formula & space group & theory & remark & result \\
\hline
Nb8Mo6O7 & P4/mmm & r2SCAN & - & unit cell volume 283.9 Å³; number of formula units Z 1 \\
Pd5Pt3Si & Imm2, no. 44 & PET-MAD-S 1.6 (machine-learned potential) & - & conventional cell volume 265.5 Å³; number of formula units Z 2 \\
TiCuZn & P63/mmc, no. 194 & TM & - & unit-cell volume (Z = 2) 82.18 Å³ \\
Gd6Tl23B & Fm-3m, no. 225 & PBE+U & - & unit-cell volume 3664 Å³; number of atoms in the cell 120 \\
HfSeTe & P2/m, no. 10 & PBE+D3(BJ) & - & unit cell volume 159.4 Å³; number of formula units Z 2 \\
NaEuAlH6 & F-43m, no. 216 & r2SCAN & - & volume of the unit cell (36 atoms) 387.4 Å³ \\
beta-silicon nitride & P63/m, no. 176 & PBE0 & - & unit cell volume (14 atoms) 144.8 Å³; volume per atom 10.34 Å³ \\
Sc3SnC & Pm-3m & PBE & - & cell volume 93.05 Å³; number of atoms in the cell 5 \\
O3-NaTiO2 & R-3m & PBEsol & - & cell volume V (hexagonal axes) 124.9 Å³; number of formula units Z 3 \\
ZrSc2Al9 & P-3m1 & LDA & - & cell volume V (Z = 1) 196.2 Å³ \\
LiCd2InTe4 & I-42m, no. 121 & r2SCAN+rVV10 & - & volume of the unit cell (Z = 2) 537.4 Å³ \\
V2Si3C3Sn2 & P3m1, no. 156 & rev-vdW-DF2 & - & volume of the conventional unit cell 150.0 Å³; number of formula units Z 1; volume per atom 15.00 Å³ \\
Al6As5Sb & P-4m2 & r2SCAN+D3(BJ)-ATM & - & volume of the unit cell 283.7 Å³; number of formula units Z 1 \\
ZrSiO4 & Cmmm & MACE-MPA-0 (machine-learned potential) & - & conventional cell volume (12 atoms) 126.6 Å³ \\
ScFe2CoC & P4/mmm, no. 123 & r2SCAN & - & cell volume 58.85 Å³; number of formula units Z 1; volume per atom 11.77 Å³ \\
EuFCl & P4/nmm, no. 129 & PBEsol & - & volume of the conventional unit cell 111.0 Å³; number of atoms in the cell 6 \\
Sc3InN4 & P21/m & PBE & - & unit cell volume (16 atoms) 189.8 Å³ \\
rock salt strontia & - & PET-OMAD-S+D3(BJ) (machine-learned potential) & - & unit-cell volume 130.6 Å³; number of atoms in the cell 8 \\
LiMnI4 & P2/m, no. 10 & r2SCAN+rVV10 & - & unit cell volume 191.4 Å³; number of formula units Z 1; volume per atom 31.91 Å³ \\
Li16Cu5Al11 & F-43m, no. 216 & r2SCAN & - & cell volume V (128 atoms) 1868 Å³; volume per atom 14.59 Å³ \\
HfTi3C4 & Pmmm & PBEsol & - & cell volume 87.23 Å³; number of formula units Z 1 \\
MgHf2Sn & P4/mmm, no. 123 & HSE12s & - & volume of the unit cell (Z = 1) 83.90 Å³; volume per atom 20.97 Å³ \\
Co3PdNi2 & P-6m2 & PBEsol & - & conventional cell volume 67.64 Å³; number of formula units Z 1; volume per atom 11.27 Å³ \\
La2MoO6 & P-3m1, no. 164 & r2SCAN & - & cell volume V 111.1 Å³; number of formula units Z 1 \\
Cs2UI6 & P-3m1 & PBEsol & - & cell volume 401.4 Å³; number of atoms in the cell 9 \\
Al3GaTe10 & P1, no. 1 & rVV10 & doubtful: it relaxed to a cell whose proportions differ from the given one's by over 8% & unit-cell volume 464.4 Å³; number of formula units Z 1 \\
Rb5Cl4I & C2/m & PET-OMat-S (machine-learned potential) & - & volume of the unit cell 808.8 Å³; number of formula units Z 2 \\
Zr4Ga2BC & P2/m & r2SCAN & - & volume of the unit cell 138.7 Å³; number of atoms in the cell 8; volume per atom 17.34 Å³ \\
LiCa2Cd & Fm-3m, no. 225 & r2SCAN & - & conventional cell volume (Z = 4) 464.6 Å³ \\
V4BC2 & Cmcm & r2SCAN & - & volume of the unit cell (28 atoms) 275.0 Å³; volume per atom 9.820 Å³ \\
K2SbNbO6 & Fm-3m, no. 225 & MACE-MPA-0 (machine-learned potential) & - & volume of the unit cell (40 atoms) 524.3 Å³ \\
TiNiAgAl & F-43m & HSE12 & - & unit cell volume (16 atoms) 228.6 Å³ \\